According to DFT-r2SCAN, La7In3N2 [Cmmm] has an imaginary part of the dielectric constant due to interband transitions at 0.5 eV of 28, an imaginary part of the dielectric constant due to interband transitions at 0.75 eV of 32, an imaginary part of the dielectric constant due to interband transitions at 1 eV of 26, an imaginary part of the dielectric constant due to interband transitions at 1.25 eV of 31, an imaginary part of the dielectric constant due to interband transitions at 1.5 eV of 30 and an imaginary part of the dielectric constant due to interband transitions at 2 eV of 18.
According to DFT-r2SCAN, LaPtIn4 intermetallic [#63] has an imaginary part of the dielectric constant due to interband transitions at 0.5 eV of 69, an imaginary part of the dielectric constant due to interband transitions at 0.75 eV of 51, an imaginary part of the dielectric constant due to interband transitions at 1 eV of 39, an imaginary part of the dielectric constant due to interband transitions at 1.25 eV of 37, an imaginary part of the dielectric constant due to interband transitions at 1.5 eV of 30 and an imaginary part of the dielectric constant due to interband transitions at 2 eV of 22.
According to DFT-r2SCAN, YCo6Sn6 intermetallic [#191] has an imaginary part of the dielectric constant due to interband transitions at 0.5 eV of 49, an imaginary part of the dielectric constant due to interband transitions at 0.75 eV of 37, an imaginary part of the dielectric constant due to interband transitions at 1 eV of 28, an imaginary part of the dielectric constant due to interband transitions at 1.25 eV of 21, an imaginary part of the dielectric constant due to interband transitions at 1.5 eV of 20 and an imaginary part of the dielectric constant due to interband transitions at 2 eV of 21.
According to DFT-r2SCAN, YSc2MgC (yttrium scandium magnesium carbide) [#123] has an imaginary part of the dielectric constant due to interband transitions at 3 eV of 11 and an imaginary part of the dielectric constant due to interband transitions at 5 eV of 7.4.
According to DFT-r2SCAN, LaPtGa intermetallic [#194] has an imaginary part of the dielectric constant due to interband transitions at 0.5 eV of 74, an imaginary part of the dielectric constant due to interband transitions at 0.75 eV of 44, an imaginary part of the dielectric constant due to interband transitions at 1 eV of 34, an imaginary part of the dielectric constant due to interband transitions at 1.25 eV of 23, an imaginary part of the dielectric constant due to interband transitions at 1.5 eV of 16 and an imaginary part of the dielectric constant due to interband transitions at 2 eV of 7.8.
At the DFT-r2SCAN level, LaMgPd4Sb2 (lanthanum magnesium palladium antimonide) [#166] shows an imaginary part of the dielectric constant due to interband transitions at 0.5 eV of 34, an imaginary part of the dielectric constant due to interband transitions at 0.75 eV of 34, an imaginary part of the dielectric constant due to interband transitions at 1 eV of 20, an imaginary part of the dielectric constant due to interband transitions at 1.25 eV of 28, an imaginary part of the dielectric constant due to interband transitions at 1.5 eV of 22 and an imaginary part of the dielectric constant due to interband transitions at 2 eV of 11.
At the DFT-r2SCAN level, Ag2AuAl intermetallic [#12] shows an imaginary part of the dielectric constant due to interband transitions at 0.5 eV of 47, an imaginary part of the dielectric constant due to interband transitions at 0.75 eV of 35, an imaginary part of the dielectric constant due to interband transitions at 1 eV of 22, an imaginary part of the dielectric constant due to interband transitions at 1.25 eV of 17, an imaginary part of the dielectric constant due to interband transitions at 1.5 eV of 11 and an imaginary part of the dielectric constant due to interband transitions at 2 eV of 12.
According to r2SCAN+rVV10, Ba4Se3Cl [#139] has an imaginary part of the dielectric constant due to interband transitions at 0.5 eV of 1.9, an imaginary part of the dielectric constant due to interband transitions at 0.75 eV of 0.47, an imaginary part of the dielectric constant due to interband transitions at 1 eV of 0.23, an imaginary part of the dielectric constant due to interband transitions at 1.25 eV of 0.10, an imaginary part of the dielectric constant due to interband transitions at 1.5 eV of 0.05 and an imaginary part of the dielectric constant due to interband transitions at 2 eV of 0.02.